Computed values

Crystal  Space group  System  Method  Remark  Energy difference E − E(FM start) [meV per Fe atom]
Fe₅Ga  C2/m  non-spin-polarized  HSEsol  doubtful: it includes the strain energy of another functional's geometry  1821